crystal, space group, case, theory, remark, result
monoclinic NaZnInWN4, "Pc, #7", -, HSE, -, calculated E_gap 3.11 eV
La3NbO4Se2F2, Pnma, -, r²SCAN, -, "bulk/shear modulus ratio 2.02; speed of sound (longitudinal) 5.25 km s⁻¹; transverse acoustic velocity 2.87 km s⁻¹; mean acoustic wave velocity 3.20 km s⁻¹; θ_Debye 368 K; κL,min 0.92 W/m-K"
monoclinic K2MgNp2S6, "C2/m, #12", -, r2SCAN+rVV10, -, mean Bader charge on potassium atoms 0.82 e; mean Bader charge on magnesium atoms 1.71 e; mean Bader charge on neptunium atoms 2.05 e; mean Bader charge on sulfur atoms -1.24 e
orthorhombic MgZrSb(210) surface, "Pnma, #62", -, r²SCAN, -, WF 3.87 eV
rhombohedral MnTeS2, "R-3m, #166", +2% biaxial (0001) strain at constant perpendicular cell length, HSE, -, calculated E_gap 0.00 eV
orthorhombic Mg3Ni2Ge3, "Cmcm, #63", -, r²SCAN, -, n(Ni 3d) per atom summed over filled states 9.0; centre of gravity of the occupied Ni 3d states with respect to the Fermi energy -2.28 eV; n(Ge 4s) per atom summed over filled states 1.6; centre of gravity of the occupied Ge 4s states with respect to the Fermi energy -9.02 eV; n(Ge 4p) per atom summed over filled states 3.6; centre of gravity of the occupied Ge 4p states with respect to the Fermi energy -3.45 eV
triclinic Pb2V2O5(SeO3)2, "P-1, #2", -, BLYP, -, lattice parameter a 7.115 Å; unit cell dimension b 7.414 Å; c 10.399 Å; α 98.22 °; β 92.89 °; lattice angle γ 95.49 °
tetragonal V5Pd, "P4/mmm, #123", -0.8% biaxial strain parallel to (001), r²SCAN, -, lattice parameter a 2.977 Å; c 9.105 Å; density 7.431 g cm⁻³; avg. NN distance rNN 2.556 Å; shortest V–neighbor distance in the first coordination shell 2.515 Å; maximum distance from V to its first-shell neighbors 2.977 Å
BaTeS3, Pnma, La on Ba's site, r2SCAN+rVV10 with HSE06 band edges, further charges may be stable, transition level (+/−) above Ev 1.79 eV; transition level (+/−) below Ec 0.89 eV
orthorhombic MnCo2In3, "Cmmm, #65", -, SevenNet-l3i5 (machine-learned potential), -, lowest optical phonon frequency at Γ (imaginary shown as negative) 58.01 cm^-1
tetragonal HfTi2O6, "P42/mnm, #136", -, r²SCAN, -, magnetic moment 0.00 μB/atom
rhombohedral Hg4ZnSeTe4, "R3m, #160", -, r²SCAN, -, ΔHf -0.26 eV atom⁻¹
monoclinic SrGe3S4, "Pm, #6", for T = 300 K, r²SCAN, -, median group velocity of heat-carrying phonons along the direction of lowest thermal conductivity 1.7 km s⁻¹; median lifetime of phonons carrying heat along the worst-conducting direction 10 ps
LaZn4 on AlN(0001), -, -, r2SCAN with HSE06 band edges, this method failed its lab check, Ec − EF at the interface 2.22 eV; EF − Ev at the interface 3.39 eV
MgCrV(PO4)2F2, P1, -, r2SCAN+U, -, magnetic moment 0.33 μB/atom
trigonal ReWTe4, "P-3m1, #164", 2/2 SL, TASK, -, density of states N(E) averaged over approximately EF ± 0.4 eV 0.227 states/eV per atom; spin polarisation in the vicinity of the Fermi level 70.23 %; maximum spin magnetic moment on a single atom 1.200 μB
hexagonal Sm3WO6(BO3), "P63, #173", -, r²SCAN, signs depend on the cell's orientation, lattice contribution to the linear electro-optic coefficient r33 1.68 pm/V; lattice contribution to the linear electro-optic coefficient r41 -0.10 pm/V; lattice contribution to the linear electro-optic coefficient r51 0.00 pm/V; lattice contribution to the linear electro-optic coefficient r13 0.10 pm/V
triclinic BaGeB2S6, "P1, #1", -, r²SCAN, -, mean Bader charge on barium atoms 1.56 e; mean Bader charge on germanium atoms 1.37 e; mean Bader charge on boron atoms 1.59 e; mean Bader charge on sulfur atoms -1.02 e
SrMg3Au2, P6/mmm, -, r²SCAN, -, spectral reflectance R(λ) at 450 nm 73 %; spectral reflectance R(λ) at 550 nm 80 %; spectral reflectance R(λ) at 633 nm 80 %; spectral reflectance R(λ) at 650 nm 80 %
orthorhombic Sr3AsSb, "Pmmn, #59", "Te incorporated on the As sublattice (TeAs), 1 in every 6 substituted", GGA-PBEsol, "doubtful: the moment doesn't fit the electron count, so bands are partly filled on this k-mesh", total spin moment per cell 0.832 μB; maximum spin magnetic moment on a single atom 0.023 μB
orthorhombic MgAu2SiSe4, "Pmn21, #31", -, GGA-PBEsol, -, ΔHf -0.40 eV atom⁻¹
hexagonal Ba3SbBO3, "P63/mmc, #194", -, an estimate of Ce³⁺'s light (r2SCAN+U ΔSCF and a learned potential's force constants), -, Ce(III) luminescence Stokes shift (est.) 0.12 eV; estimated PL linewidth of each Ce(III) doublet component at room temperature 135 meV
triclinic C9H13N5O6, "P-1, #2", -, r2SCAN+rVV10, -, atomic volume 8.6 Å³/atom
Mo2RhCo, Pmmm, +2.4% uniaxial strain along [001], r²SCAN, -, maximum distance from Co to its first-shell neighbors 2.742 Å; average strain perpendicular to the loading direction -0.556 %
orthorhombic La2PtAu, "Pmc21, #26", -, r²SCAN, -, n(Au 5d) per atom summed over filled states 9.5; centre of gravity of the occupied Au 5d states with respect to the Fermi energy -5.22 eV
"interface of In0.625Al0.375As with In0.375Al0.625As0.5625Sb0.4375, strained to GaSb (001)", -, -, HSE06 with spin–orbit coupling, -, CBO (second layer relative to the first layer) 0.500 eV; VBO (first layer relative to the second layer) -0.167 eV; calculated Eg(first layer) 0.798 eV; calculated Eg(second layer) 1.132 eV
tetragonal HfSnTe4, "I-4, #82", -, GGA-PBEsol, -, ΔHf -0.19 eV atom⁻¹
monoclinic Zn4(P2S6)3, "C2/m, #12", "Cl incorporated on the S sublattice (ClS), Wyckoff 8j, x = 0.08, y = 0.35, z = 0.34", r2SCAN+rVV10 with HSE06 band edges, -, "zero-phonon line (ZPL) for hole capture at q = 0 1.49 eV; lattice relaxation energy for hole capture by the 0 charge state 1.03 eV; mean phonon energy Eph for capture of a hole by the 0 charge state 22 meV; lower bound to the Huang-Rhys S factor for hole capture at a centre in charge state 0 47.1; ΔEb (classical, nonradiative hole capture, q = 0) 0.05 eV"
CsLuSe2, P63/mmc, -, r2SCAN+rVV10, -, effective mass of holes in the a–b plane 0.56 m_0; hole effective mass along the c axis 40 m_0
CaPdZnSi2, I-4m2, -, r²SCAN, "metallic, and in good metals electrons carry most of the heat", "electronic thermal conductivity κe at room temperature estimated using the Wiedemann-Franz law 65 W/m-K; bulk/shear modulus ratio 1.86; speed of sound (longitudinal) 5.79 km s⁻¹; transverse acoustic velocity 3.24 km s⁻¹; mean acoustic wave velocity 3.61 km s⁻¹; θ_Debye 415 K; κL,min 1.0 W/m-K"
tetragonal Ta2Pb, "I4/mmm, #139", -1.2% biaxial strain parallel to (110), TM, -, density of states N(E) averaged over approximately EF ± 0.2 eV 0.406 states/eV per atom; mean Fermi velocity ⟨vF⟩ 5.201 10⁵ m/s; energy relative to the unstrained structure 6.238 meV per atom; mean in-plane normal stress in the tension-positive convention -4.275 GPa
monoclinic Al3GaO6, "Pc, #7", -2% uniaxial deformation along [010], GGA-PBEsol, -, εs 13.6